DFT results

formula; symmetry; functional; result
B2Al4AsSb5; P3m1; optB88-vdW; unit cell volume (Z = 1) 304.9 Å³
Au5Ca4Sr; No. 123; r²SCAN; unit cell volume (10 atoms) 242.1 Å³
Al3ZnSc2; No. 25; GGA-PBEsol; unit cell volume (6 atoms) 105.7 Å³
ScTaS4; P2/c; r2SCAN+rVV10; unit cell volume (12 atoms) 251.3 Å³
CrRu; Pm-3m; BEEF-vdW; "unit cell volume 26.73 Å³; number of formula units Z 1"
CuCo; No. 156; GGA-PBE; unit cell volume (Z = 2) 45.72 Å³
ZnCd2Te3; No. 5; HSE; "unit cell volume 794.5 Å³; number of formula units Z 4; volume per atom 33.11 Å³"
alpha-sodium aluminate; -; r2SCAN0; unit cell volume (hexagonal axes, 12 atoms) 110.3 Å³